Calculated properties

## Al4HfS8 in No. 10
r²SCAN+D4 results
unit cell volume (13 atoms): 282.0 Å³

## SnWO4 in No. 14
DFT-HSE06 results
volume of the unit cell: 372.7 Å³
number of formula units Z: 4

## NiCuBi2 in No. 164
DFT-r2SCAN results
cell volume V (4 atoms): 81.16 Å³
volume per atom: 20.29 Å³

## Ba6Cr3O14 in No. 143
DFT-r2SCAN results
unit cell volume (Z = 1): 393.8 Å³
volume per atom: 17.12 Å³

## L12 Pd3Pt
PET-OMat-S (machine-learned potential) results
cell volume V (4 atoms): 61.30 Å³

## HfSnO4 in No. 13
DFT-PBE results
volume of the conventional unit cell: 171.2 Å³
number of atoms in the cell: 12

## RbKTeSe2 in No. 36
DFT-r2SCAN results
unit cell volume: 686.8 Å³
number of atoms in the cell: 20

## Hg2SnGeSb3P in No. 1
DFT-PBEsol results
unit cell volume: 241.0 Å³
number of atoms in the cell: 8
volume per atom: 30.12 Å³

## Si2Te3 in C2
DFT-r2SCAN results
volume of the unit cell: 690.0 Å³
number of formula units Z: 4

## TiMnCoSn in No. 216
DFT (LDA) results
cell volume V: 208.9 Å³
number of atoms in the cell: 16

## CdP2 in No. 194
MACE-MPA-0 (machine-learned potential) results
remark: doubtful: it relaxed to a cell whose proportions differ from the given one's by over 8%
unit cell volume (Z = 2): 157.3 Å³

## Cd2SeS in No. 160
DFT-r2SCAN results
unit cell volume (hexagonal axes): 324.8 Å³
number of atoms in the cell: 12
volume per atom: 27.07 Å³

## WAs in No. 63
HISS results
unit cell volume (24 atoms): 370.7 Å³
volume per atom: 15.45 Å³

## MgMnBr6 in No. 146
r²SCAN+rVV10 results
cell volume V (hexagonal axes): 654.2 Å³
number of formula units Z: 3

## MnPtNi2 in No. 47
MACE-MPA-0 (machine-learned potential) results
unit-cell volume: 51.65 Å³
number of atoms in the cell: 4
volume per atom: 12.91 Å³

## MgLi2TiS4 in No. 121
r²SCAN-L results
volume of the unit cell: 334.1 Å³
number of atoms in the cell: 16
volume per atom: 20.88 Å³